- AlGa$_{2}$ (Fm$\bar{3}$m): GGA-PBEsol (remark: doubtful) electronic density of states near the Fermi level (within about 0.2 eV) 0.418 states/eV per atom, ⟨v$_{F}$⟩ 12.22 10⁵ m/s
- Mg$_{2}$O$_{4}$Tc (Imma): r²SCAN atomic volume 11.1 Å³/atom